GaVO₂ in C2/m, monoclinic / r2SCAN+U / slope of ln(magnetic moment) vs. ln(volume): 0.45 / bulk modulus: 128 GPa
SrCoZn3 in Pm-3m / r2SCAN meta-GGA / slope of ln(magnetic moment) vs. ln(volume): 2.60 / bulk modulus: 64.5 GPa